Calculated properties

GeHfLi₄O₆ (C2, monoclinic)
functional: DFT (r2SCAN)
electron density-of-states effective mass: 0.75 m0
NC (300 K): 1.6e+19 cm^-3
energy of the next conduction band above the lowest one: 2.04 eV
hole effective mass: 2.9 m0
hole density-of-states effective mass: 7.4 m0
effective valence band density of states (300 K): 5.1e+20 cm^-3